HSE run on α-Cu3V2O8, (010) slab, top layer O (out of VO2), then VO (out of VO2) and CuO, from the bulk band edges finished: conduction band minimum below the vacuum level = 5.98 eV
r²SCAN run on GdTi6Sn4 (space group R-3m) finished: average volume per atom = 20.3 Å³ per atom
r2SCAN with HSE06 band edges run on ferroelectric LiTaO3 (space group R3c), La on Li's site (remark: further charges may be stable) finished: zero-phonon line energy E_ZPL for capture of a hole by the defect with charge +1 = 4.82 eV
r²SCAN run on LiPdRhF6 (space group P-31c) finished: electron occupation of the 4d subshell per palladium atom = 8.3, barycentre of the filled part of the Pd 4d band referenced to the valence band edge Ev = -1.94 eV, electron occupation of the 4d subshell per rhodium atom = 7.1, barycentre of the filled part of the Rh 4d band referenced to the valence band edge Ev = -1.93 eV, electron occupation of the 2p subshell per fluorine atom = 5.6, barycentre of the filled part of the F 2p band referenced to the valence band edge Ev = -4.52 eV
r²SCAN run on Zr3SnN (space group Cmcm) finished: Zr-4d N(EF) per eV per Zr atom = 0.55, Sn-5s N(EF) per eV per Sn atom = 0.009, Sn-5p N(EF) per eV per Sn atom = 0.16, N-2p N(EF) per eV per N atom = 0.035
r²SCAN run on ZnSc2O4 (space group Fd-3m), temperature: 300 finished: c-axis lattice thermal conductivity at 300 K from the Boltzmann transport equation with r2SCAN = 15.17 W/mK, r2SCAN isotope effect P = (κ_pure − κ_nat)/κ_nat on the lattice thermal conductivity at 300 K = 1.2 %
r2SCAN+rVV10 run on C16H15NO3S2 (space group P-1) finished: principal EFG component Vzz at the N site = -10.2 ×10²¹ V/m², (Vxx − Vyy)/Vzz at the N site = 0.33, size of the N NMR quadrupolar coupling CQ = 5.06 MHz, highest pure quadrupole resonance frequency of nitrogen = 4.21 MHz
r²SCAN run on TiV5Ga2 (space group P-4m2) finished: on-site magnetic moment m_Ti = -0.06 μ_B